Calculated properties

Compound & Symmetry & System & Functional & Remark & Result \\
\hline
βII-lithium iron orthosilicate(120) surface & - & outermost layer Li, subsurface FeO, a half-occupied layer of O and LiO, from the bulk band edges & hybrid DFT (HSE06) & - & surface electron affinity 0.89 eV \\
YZr5 & P-62m & - & DFT (r2SCAN) & - & resistivity times mean free path along worst axis 26.7 ×10⁻¹⁶ Ω m² \\
Mg2SeS & P3m1, #156 & 4 + 4 superlattice & PET-OMAD-S (machine-learned potential) & - & volume 24.3 Å³ per atom \\
AlGaLa2 & Amm2, #38 & - & DFT (r2SCAN) & - & electrons per atom (filled shells, La 5d) 2.1; band centre from the Fermi level (filled shells, La 5d) -1.26 eV; electrons per atom (filled shells, La 4f) 0.1; band centre from the Fermi level (filled shells, La 4f) -0.87 eV; electrons per atom (filled shells, Ga 4s) 1.1; band centre from the Fermi level (filled shells, Ga 4s) -5.93 eV \\
monoclinic promethium sesquioxide & - & - & DFT (r2SCAN) & without LO-TO splitting & top optical phonon 579 cm⁻¹ \\
Bi2AuCe & P4/nmm, #129 & - & r²SCAN+rVV10 & - & mean Bader basin volume (Ce) 21.9 Å³; mean Bader basin volume (Au) 23.5 Å³; mean Bader basin volume (Bi) 31.1 Å³ \\
CsYMnBr6 & P312 & - & MACE-MPA-0 (machine-learned potential) & - & elastic constant C44 5.38 GPa; Poisson's ratio (Hill average) 0.328; longitudinal speed of sound in a polycrystal 2.652 km/s; transverse speed of sound in a polycrystal 1.342 km/s; elastic Debye temperature 128.7 K \\
Sc3Rh4Al & P4/nmm & - & DFT (r2SCAN) & - & shear modulus 73 GPa; Young's modulus 192 GPa \\
AlB2-type scandium diboride & - & +0.8% biaxial strain in the (0001) plane & HSE12s & - & lowest optical phonon at the zone centre (negative if imaginary) 424.0 cm⁻¹ \\
HfSi5C6 & R3, #146 & - & hybrid DFT (HSE06) & - & calculated band gap 2.22 eV \\
Y2C electride & R-3m & - & r²SCAN+rVV10 & - & density 4.58 g/cm³ \\
YKS2 & R3m, #160 & - & DFT (r2SCAN) & - & lowest optical phonon at the zone centre (negative if imaginary) 96.08 cm⁻¹; mean lattice thermal conductivity at 300 K 4.815 W/(m K); lattice thermal conductivity across the c axis at 300 K 6.034 W/(m K); lattice thermal conductivity along the c axis at 300 K 2.378 W/(m K); mean lattice thermal conductivity at 300 K with a single isotope of each element 4.852 W/(m K) \\
Ba4YBiO8 & Cmmm & - & DFT (PBEsol) & doubtful & hole mass (harmonic mean over directions) 3.001 m_e \\
RhNiMnMg & F-43m, #216 & - & DFT (r2SCAN) & - & site moments (Mg) -0.06 μB; site moments (Mn) 3.79 μB; site moments (Ni) 0.63 μB; site moments (Rh) 0.37 μB \\
OsSbS & P21/c, #14 & 189Os Mössbauer effect & DFT (r2SCAN) & - & isomer shift against a source of ¹⁸⁹Ir (Os) 0.82 mm/s \\
a-Te0.46As0.3Ge0.24 & - & - & r²SCAN+rVV10 & a learned potential made the glass & harmonic heat capacity (100 K) 0.189 J/(g K); harmonic heat capacity (150 K) 0.219 J/(g K); harmonic heat capacity (200 K) 0.232 J/(g K); harmonic heat capacity (250 K) 0.239 J/(g K); harmonic heat capacity (300 K) 0.243 J/(g K); harmonic heat capacity (400 K) 0.247 J/(g K) \\
Cs3U2NpSe6 & C2/m & - & hybrid DFT (HSE06) & - & calculated least direct gap 0.75 eV \\
CuNiRu & Imm2, #44 & at 10 GPa & SCAN & - & volume 11.3 Å³ per atom \\
Bi4Pt3PdBa2 & P-4m2, #115 & - & r²SCAN+rVV10 & - & states at the Fermi level 0.54 per eV per atom \\
HfY5P6 & C2/m, #12 & - & DFT (r2SCAN) & - & width of hyperbolic range 0.00 eV; mean interband ε2 from 800 to 2500 nm 2.5 \\
dicalcium stannate & Pbam, #55 & +3% biaxial strain in the (100) plane, other dimensions held & rigid-ion Morse (force field) & - & energy relative to the unstrained cell 20.70 meV/atom; mean in-plane stress, positive in tension 7.740 GPa \\
PuCsGeS4 & P-1, #2 & - & r²SCAN+rVV10 & - & electron density of states mass 9.1 m_e; effective density of conduction states at 300 K 6.9e+20 per cm³; distance to the next conduction band of its spin 0.08 eV; distance to the conduction bottom of the other spin 1.11 eV; hole mass 37 m_e; hole density of states mass 10 m_e \\
ZnLa2Sb4 & P-4m2, #115 & - & r²SCAN+rVV10 & - & resistivity times mean free path along worst axis 65.8 ×10⁻¹⁶ Ω m² \\
URbO3F & P21/m, #11 & - & DFT (r2SCAN) & - & distance to the next valence band 0.13 eV \\